First-principles data

## cubic perovskite TiPbO3
DFT-PBEsol results
volume of the unit cell: 60.40 Å³
number of formula units Z: 1

## ThTlAuSe3 (space group Cmcm)
DFT-r2SCAN results
unit cell volume (Z = 4): 678.7 Å³

## IrRuS4 (space group P2_1/c)
MACE-MPA-0 (machine-learned potential) results
conventional cell volume (Z = 2): 184.0 Å³

## Sc2BiLaO6 (space group P-3m1)
MACE-MPA-0 (machine-learned potential) results
volume of the unit cell (10 atoms): 150.6 Å³